Computed values

crystal & symmetry & method & remark & magnetic moment per formula unit [μB] \\
\hline
HoMo₂SbO₉ & C2/c & DFT (r2SCAN) & 4f moments left out & 0.00 \\
CuMg₂InS₄ & Pmn2₁ & DFT (r2SCAN) & - & 0.00 \\
TaNb₂Co₆Ga₃ & Immm & DFT (PBEsol) & another spin order may be lower & 5.96 \\
TaNb₃O₆ & R-3 & DFT (r2SCAN) & - & 0.00 \\
Co₄PdFe & Cm & hybrid DFT (HSE06) & another spin order may be lower & 11.23 \\
ZrAl2Si & I-4m2 & DFT (r2SCAN) & - & 0.00 \\
GdSI & Pmmn & rVV10+SOC & other calculations of this phase find no net moment & 6.95 \\
chalcopyrite AgGaS₂ & I-42d & r²SCAN+rVV10 & - & 0.00 \\
Rh₂Co₈Pt & C2/m & DFT (r2SCAN) & - & 17.75 \\
NaLiCdSiSe₄ & Pc & r²SCAN+rVV10 & - & 0.00 \\
Nb₃Co₂Si & Fd-3m & DFT (r2SCAN) & - & 2.39 \\
FeNiAs & Pm & DFT (r2SCAN) & - & 0.00 \\
LaThNiN & Cmcm & DFT (LDA) & - & 0.00 \\
LiBeP & P6₃/mmc & DFT (r2SCAN) & - & 0.00 \\
UNi2B2 & Pmma & DFT (r2SCAN) & - & 0.00 \\
Rb₆NaLa₃Th₂O₁₂ & Pnnm & DFT (r2SCAN) & - & 0.00 \\